First-principles data

At the r2SCAN+rVV10 level, RaOs2F12 (P-1) shows a magnetic moment per formula unit of 0.00 μB.
According to PBEsol+SOC, cubic ZnCuCoZr (F-43m, cubic) has a total magnetic moment of 0.43 μB per formula unit.
At the revTPSS level, B2 IrY shows a magnetic moment per formula unit of 0.00 μB.
According to r²SCAN, T′-phase CuLa2O4 (remark: the magnetic order is undecided) has a total spin moment per formula unit of 0.11 μB.
At the HSE level, rhombohedral AlRuBi2O6 (R-3, rhombohedral) (remark: another spin order may be lower) shows a net moment of 1.0 μB/formula unit.
At the LDA level, Ba2CaTi3O9 (Pmm2) shows a net moment of 0.00 μB/formula unit.
At the r²SCAN level, Ti2CrMoAl12 (P4/mmm) (remark: another spin order may be lower) shows a magnetic moment of 2.06 μB/formula unit.
At the r2SCAN+rVV10 level, ScTiNi2Sn2 (R3m) shows a magnetic moment per formula unit of 0.00 μB.
At the GGA-PBEsol level, orthorhombic GaHf3O (Cmcm, orthorhombic) shows a net moment of 0.00 μB/formula unit.
According to r²SCAN, tetragonal PdLaBa2 (P4/nmm, tetragonal) has a magnetic moment of 0.1 μB/formula unit.
According to r²SCAN, orthorhombic K2C2O4 (Pbam, orthorhombic) has a magnetic moment per formula unit of 0.00 μB.
According to r²SCAN, monoclinic InHg2AgS4 (Cm, monoclinic) has a magnetic moment per formula unit of 0.00 μB.